DFT results

Q: What does r2SCAN with HSE06 band edges give for S vacancy in AcSF in P4/nmm (remark: further charges may be stable)?
A: The unpaired electron number in the q = +2 state is 0.00 and the unpaired electron number in the q = +1 state is 1.

Q: What does r2SCAN with HSE06 band edges give for N on the O site (N_O) in ZnGaON in Pca2_1, no. 29?
A: The acceptor ionization energy (−/0) is 1.06 eV and the (−/0) thermodynamic transition level below the conduction band edge is 1.62 eV.

Q: What does r2SCAN with hybrid band edges give for amorphous Y0.6Si0.4O1.7 on 4H-SiC (remark: a learned potential made the glass)?
A: The ΔE_v (barrier for holes) is 2.44 eV.

Q: What does r2SCAN meta-GGA give for Cu15Nb2V3Se20 in P-42m?
A: The average electron effective mass is 2.70 mₑ.

Task: estimate the r2SCAN meta-GGA result for Sr3Co4Ge4 in I-43m, no. 217.
Answer: elastic tensor component C11 152 GPa, elastic tensor component C12 33.2 GPa and elastic tensor component C44 42.2 GPa

Q: What does r2SCAN meta-GGA give for YMn6Si6 in P6/mmm, no. 191?
A: The average partial charge on yttrium by Bader partitioning is 1.61 e, the average partial charge on manganese by Bader partitioning is 0.16 e and the average partial charge on silicon by Bader partitioning is -0.43 e.

Task: estimate the HSE06 hybrid DFT result for the (110) surface of MgVO3 in Cmcm (4.7 Å film).
Answer: surface energy 1.28 J/m²

Q: What does r2SCAN meta-GGA give for NaOsO2F2 in P2_1/c, no. 14?
A: The largest local spin moment inside an integration sphere is 0.91 μ_B, the average spin splitting in the highest 1 eV of occupied states is 0.041 eV, the mean spin-splitting energy over the first 1 eV of the unoccupied bands is 0.031 eV and the energy difference E_non-AM − E_AM between the most stable non-altermagnetic and altermagnetic orders is 0.0 meV per magnetic atom.

Task: estimate the HSE06 hybrid DFT result for Li2MgTiO4 in C2, no. 5.
Answer: magnetic moment per atom 0.00 μB/atom

Q: What does r2SCAN+rVV10 with HSE06 band edges give for vanadium incorporated on the Dy sublattice in Cs3Tb2DyS6 in C2/m, no. 12 (in the growth that favours it most)?
A: The energy of defect formation with the Fermi level at the gap centre is 1.10 eV.

Task: estimate the r2SCAN+U result for LiTlPuCl5 in C2/c, no. 15.
Answer: E_above_hull 47 meV/atom and crystal density 4.25 g/cm³

Q: What does r2SCAN meta-GGA give for LiGdO2 in Pnma, no. 62?
A: The O a-axis RMS displacement at 298 K is 0.082 Å, the rms displacement of O along the b axis at 298 K is 0.082 Å and the rms thermal displacement of O atoms parallel to c at 298 K is 0.081 Å.

Task: estimate the r2SCAN meta-GGA result for CaLaPd in I4mm, no. 107.
Answer: nearest-neighbour La–Pd distance 3.05 Å and nearest-neighbour Ca–Pd distance 3.15 Å

Q: What does DFT-LDA give for Cs2MgSnTe4 in I-42m, no. 121?
A: The V/N is 36.6 Å^3/atom.

Q: What does DFT (PBEsol) give for TiNi2Al2 in R3m?
A: The DOS within ~0.4 eV of E_F is 0.778 states/eV per atom.

Q: What does r2SCAN meta-GGA give for KHf(CO3)(PO4) in P2_1, no. 4?
A: The potassium 3p occupation number per atom is 6.0, the centre of gravity of the occupied K 3p states with respect to the top of the valence band is -11.32 eV, the hafnium 5d occupation number per atom is 1.7, the centre of gravity of the occupied Hf 5d states with respect to the top of the valence band is -4.12 eV, the carbon 2p occupation number per atom is 1.4 and the centre of gravity of the occupied C 2p states with respect to the top of the valence band is -5.14 eV.